Calculated properties

InOsO4 (#18) / r²SCAN / maximal altermagnetic spin-splitting energy 0.24 eV / average altermagnetic spin splitting 0.059 eV / energy gain of the most stable altermagnetic configuration over the lowest non-altermagnetic one -0.3 meV per magnetic atom
YScO2(O2) (#8), point defect Cl_{O}, 2a site (0.78, 0, 0.66), in equilibrium with the host's decomposition products / r2SCAN with HSE06 band edges / E_f(q = +1, EF = E_VBM) 1.62 eV / E_f(q = 0, EF = E_VBM) 4.07 eV / E_f(q = -1, EF = E_VBM) 6.16 eV
Y2Cu4InGe3 (#115) / r²SCAN / N_4d(EF) of Y in states/(eV·Y atom) 0.46 / N_3d(EF) of Cu in states/(eV·Cu atom) 0.10 / N_5s(EF) of In in states/(eV·In atom) 0.046 / N_5p(EF) of In in states/(eV·In atom) 0.25 / N_4s(EF) of Ge in states/(eV·Ge atom) 0.025 / N_4p(EF) of Ge in states/(eV·Ge atom) 0.32
Ba4AgTi3O12 (#229) / r²SCAN / Ag 4d electron count per atom (filled states) 8.9 / centre of gravity of the occupied Ag 4d states with respect to the Fermi energy -4.99 eV / Ba 5p electron count per atom (filled states) 5.9 / centre of gravity of the occupied Ba 5p states with respect to the Fermi energy -10.19 eV / Ti 3d electron count per atom (filled states) 2.0 / centre of gravity of the occupied Ti 3d states with respect to the Fermi energy -2.96 eV
Rb2VI4Cl2 (C2/m) / r2SCAN+U+rVV10 / electron density-of-states effective mass 4.8 m₀ / Nc at 300 K 2.7e+20 cm^-3 / energy difference from the first conduction band to the next with the same spin 0.00 eV / effective mass (holes) 0.90 m₀ / m*_DOS,h 1.3 m₀ / effective valence band density of states (300 K) 3.9e+19 cm^-3
Mo4ReS9Te (#8), biaxial ε∥ = -2.4%, (001) plane / HSE06+D3(BJ) / net magnetization 0.06 μB/atom
La2PtPdP2 (#187) / r²SCAN / minimum optical phonon frequency ω_min at the Γ point (imaginary modes negative) 59.53 cm-1
C24H10N2Na2O18Zn4 (C2/m) / r2SCAN+rVV10 / electric field gradient (EFG) Vzz at sodium nuclei 1.20 ×10²¹ V/m² / η of the EFG at Na 0.01 / magnitude of the Na quadrupole coupling constant 3.02 MHz / position of the highest-frequency peak in the sodium NQR spectrum 1.51 MHz / electric field gradient (EFG) Vzz at zinc nuclei -3.47 ×10²¹ V/m² / η of the EFG at Zn 0.13